Calculated properties

formula & symmetry & case & method & remark & net magnetization [Bohr magnetons per atom] \\
\hline
MgNiO$_2$ & Pmmm, No. 47 & uniaxially strained by -1.5% along [001] & DFT-r2SCAN & - & 0.0 \\
Rh$_2$CrSi & I4/mmm, No. 139 & - & DFT-r2SCAN & - & 0.0 \\
Cd$_2$TeSe & I$\bar{4}$2d, No. 122 & - & r2SCAN+rVV10 & - & 0.0 \\
VW$_2$S$_4$ & C2/m, No. 12 & - & DFT-r2SCAN & - & 0.4 \\
Ba$_4$SrH$_4$(CN$_2$)$_3$ & P4/mbm, No. 127 & - & DFT-r2SCAN & - & 0.0 \\
CaTc2Ge2 & C2/m & - & DFT-PBEsol & - & 0.0 \\
Tl4Y3US8 & R-3m & - & r2SCAN+rVV10 & - & 0.0 \\
SmCoGe & P4/nmm, No. 129 & - & N12 & - & 2.0 \\
Ag$_2$PdAlF$_6$ & P$\bar{1}$, No. 2 & - & DFT-r2SCAN & - & 0.0 \\
Ba$_2$CrVSO$_5$ & I4mm, No. 107 & with the lattice vectors of Ba$_2$CrNbSO$_5$ & OFR2 & - & 0.3 \\
OsSe$_6$ & P$\bar{3}$, No. 147 & - & r2SCAN+rVV10 & - & 0.0 \\
RbAg$_2$I$_3$ & Cmcm, No. 63 & - & r2SCAN+rVV10 & - & 0.0 \\
Mn$_4$Ru$_8$SbAs$_3$ & Pm$\bar{3}$m, No. 221 & uniaxially strained by -0.75% along [001] & DFT-PBEsol & - & 1.0 \\
SrInAlO$_4$ & P1, No. 1 & - & DFT-r2SCAN & - & 0.0 \\
Fr$_2$NbAt$_6$ & I4/mmm, No. 139 & - & r2SCAN+rVV10 & - & 0.0 \\
Mg$_3$Mn$_5$O$_4$(BO$_3$)$_4$ & P1, No. 1 & - & r2SCAN+U & - & 0.2 \\
TaW$_3$ & Immm, No. 71 & - & DFT-r2SCAN & - & 0.0 \\
Mg8PdPt2 & Immm & - & DFT-r2SCAN & - & 0.0 \\
Ti$_3$VS$_6$Se$_2$ & P3m1, No. 156 & - & DFT-r2SCAN & - & 0.1 \\
VNiGa & I4mm & - & DFT-r2SCAN & - & 0.0 \\
D023 MnPd$_3$ & - & (100) biaxial strain, ε = +1% & DFT-PBEsol & - & 1.1 \\
LiBa$_3$OsO$_6$ & R$\bar{3}$c, No. 167 & - & DFT-r2SCAN & - & 0.0 \\
LiRh & Pm$\bar{3}$m, No. 221 & - & DFT-r2SCAN & the magnetic order is undecided & 0.2 \\
Tl2AgNpS4 & P2/m & - & DFT-r2SCAN & - & 0.0 \\